DFT results

r²SCAN gives ThFe3Al2 [No. 65] a signed spin polarisation of the current (majority +, minority −) of 50 %, an ωp,min over all directions of 4.08 eV, a max. eigenvalue of the ωp tensor of 4.18 eV, a ρ × λ of 13.0 10⁻¹⁶ Ω m², a product of bulk resistivity and mean free path along the most favourable axis of 12.6 10⁻¹⁶ Ω m² and a resistivity times electron mean free path along the axis where the product is largest of 13.4 10⁻¹⁶ Ω m².

r²SCAN gives Ac2Pt3GaSi4 [No. 115] an ε2 at 3 eV excluding the intraband (Drude) term of 12 and an ε2 at 5 eV excluding the intraband (Drude) term of 8.8.